DFT results

- 4H polytype of SiC containing 10^17.2 Al dopant atoms/cm³ after 1300 °C growth in a 10^−1 bar hydrogen ambient with anion share 1 followed by annealing at 1200 °C: VASP (PBEsol with hybrid band edges) (remark: hydrogen from H2 or its compound with the anion, whichever gives it the lower chemical potential; an upper limit) log10 of the compensating charge density in e/cm³ 12
- crystal of CuAlS₂ grown at anion share 1, copper share 0.86 and a temperature of 800 °C, with magnesium doping of 10^15 per cm³: VASP (PBEsol with hybrid band edges) log10 of the compensating charge density in e/cm³ 18.31, supersaturation Δμ -1.17 eV